First-principles data

Al$_{4}$GeO$_{8}$ (C2/m) / r2SCAN meta-GGA / modulus of rigidity 109 GPa / Young's modulus of elasticity 276 GPa
EuMg$_{2}$Bi$_{2}$ intermetallic (P-3m1) / r²SCAN+rVV10 / modulus of rigidity 27.1 GPa / Young's modulus of elasticity 66.1 GPa / Poisson coefficient 0.22 / ρ$_{calc}$ 6.67 g/cm³ / modulus of hydrostatic compression 39.4 GPa / universal anisotropy factor A$_{U}$ 0.28
Sc$_{2}$Ni$_{2}$In intermetallic (P4/mbm) / r2SCAN meta-GGA / modulus of rigidity 46.1 GPa / Young's modulus of elasticity 121 GPa / Poisson coefficient 0.31 / ρ$_{calc}$ 6.33 g/cm³ / modulus of hydrostatic compression 106 GPa / universal anisotropy factor A$_{U}$ 0.11
La6IrP2Se3 (C2/m) / r²SCAN+rVV10 / modulus of rigidity 38.5 GPa / Young's modulus of elasticity 98.5 GPa / Poisson coefficient 0.28 / ρ$_{calc}$ 6.59 g/cm³ / modulus of hydrostatic compression 74.2 GPa / universal anisotropy factor A$_{U}$ 0.63
ytterbium lutetium niobium oxide Yb$_{2}$LuNbO$_{6}$ (P2$_{1}$/c) / r2SCAN meta-GGA / modulus of rigidity 78 GPa / Young's modulus of elasticity 204 GPa
vanadium cobalt nickel silicide VCo$_{2}$Ni$_{6}$Si$_{2}$ (Immm) / GGA-PBEsol / modulus of rigidity 94 GPa / Young's modulus of elasticity 248 GPa
Ca4Y3ScSe8 (R-3m) / r2SCAN meta-GGA / modulus of rigidity 43.1 GPa / Young's modulus of elasticity 106 GPa / Poisson coefficient 0.23 / ρ$_{calc}$ 4.71 g/cm³ / modulus of hydrostatic compression 66.5 GPa / universal anisotropy factor A$_{U}$ 0.90
samarium iridium boride SmIr$_{3}$B$_{2}$ (P6/mmm) / r2SCAN meta-GGA / modulus of rigidity 126 GPa / Young's modulus of elasticity 324 GPa / Poisson coefficient 0.29 / ρ$_{calc}$ 15.3 g/cm³ / modulus of hydrostatic compression 256 GPa / universal anisotropy factor A$_{U}$ 0.86
Ca$_{2}$LaIr intermetallic (Cmcm) / r²SCAN+rVV10 / modulus of rigidity 18 GPa / Young's modulus of elasticity 45 GPa
Bi4I (C2/m) / r²SCAN+rVV10 / modulus of rigidity 11.5 GPa / Young's modulus of elasticity 30.6 GPa / Poisson coefficient 0.33 / ρ$_{calc}$ 8.59 g/cm³ / modulus of hydrostatic compression 29.2 GPa / universal anisotropy factor A$_{U}$ 0.87
AlCdSbSe (R3m) / r²SCAN+rVV10 / modulus of rigidity 23 GPa / Young's modulus of elasticity 61 GPa
YMg$_{2}$Zn$_{4}$ intermetallic (Immm) / r2SCAN meta-GGA / modulus of rigidity 28.6 GPa / Young's modulus of elasticity 74.2 GPa / Poisson coefficient 0.30 / ρ$_{calc}$ 4.97 g/cm³ / modulus of hydrostatic compression 58.4 GPa / universal anisotropy factor A$_{U}$ 1.9
AgOSY (Pcca) / r2SCAN meta-GGA / modulus of rigidity 32.1 GPa / Young's modulus of elasticity 85.1 GPa / Poisson coefficient 0.33 / ρ$_{calc}$ 5.86 g/cm³ / modulus of hydrostatic compression 80.8 GPa / universal anisotropy factor A$_{U}$ 3.9
C$_{12}$H$_{8}$Cl$_{3}$NO$_{2}$S (P-1) / r²SCAN+rVV10 / modulus of rigidity 4.2 GPa / Young's modulus of elasticity 11.1 GPa / Poisson coefficient 0.33 / ρ$_{calc}$ 1.71 g/cm³ / modulus of hydrostatic compression 10.4 GPa / universal anisotropy factor A$_{U}$ 4.7
La2FeIrO6 (P21/c) / r²SCAN+U / modulus of rigidity 60 GPa / Young's modulus of elasticity 163 GPa
silver ruthenium fluoride AgRuF$_{7}$ (P2$_{1}$/c) / r2SCAN meta-GGA / modulus of rigidity 6.2 GPa / Young's modulus of elasticity 16.7 GPa / Poisson coefficient 0.34 / ρ$_{calc}$ 4.40 g/cm³ / modulus of hydrostatic compression 16.6 GPa / universal anisotropy factor A$_{U}$ 3.9
lithium bismuth gallium oxide Li$_{7}$BiGa$_{4}$O$_{12}$ (Pmn2$_{1}$) / r²SCAN+rVV10 / modulus of rigidity 42 GPa / Young's modulus of elasticity 108 GPa
TaW$_{2}$Mo$_{3}$ intermetallic (P4/mmm) / r2SCAN meta-GGA / modulus of rigidity 129 GPa / Young's modulus of elasticity 334 GPa / Poisson coefficient 0.30 / ρ$_{calc}$ 14.4 g/cm³ / modulus of hydrostatic compression 278 GPa / universal anisotropy factor A$_{U}$ 0.17
rhenium iridium boride Re$_{4}$Ir$_{5}$B (P-6m2) / r2SCAN meta-GGA / modulus of rigidity 196 GPa / Young's modulus of elasticity 504 GPa
C20H15AuN2Sn (C2/c) / r²SCAN+rVV10 / modulus of rigidity 5.0 GPa / Young's modulus of elasticity 13.6 GPa / Poisson coefficient 0.35 / ρ$_{calc}$ 2.22 g/cm³ / modulus of hydrostatic compression 13.6 GPa / universal anisotropy factor A$_{U}$ 4.2
ordered Hf$_{0.5}$Ti$_{2.5}$C$_{2}$ (C2/m) / r2SCAN meta-GGA / modulus of rigidity 115 GPa / Young's modulus of elasticity 285 GPa
O$_{2}$Sc$_{2}$Te (P2$_{1}$/m) / r2SCAN meta-GGA / modulus of rigidity 39 GPa / Young's modulus of elasticity 104 GPa
Rb$_{3}$Ag$_{3}$Bi$_{2}$ intermetallic (R-3m) / r²SCAN+rVV10 / modulus of rigidity 10 GPa / Young's modulus of elasticity 25 GPa
C$_{20}$H$_{14}$F$_{4}$I$_{2}$N$_{4}$O$_{2}$ (P-1) / r²SCAN+rVV10 / modulus of rigidity 5.6 GPa / Young's modulus of elasticity 14.8 GPa / Poisson coefficient 0.32 / ρ$_{calc}$ 2.14 g/cm³ / modulus of hydrostatic compression 10.9 GPa / universal anisotropy factor A$_{U}$ 5.2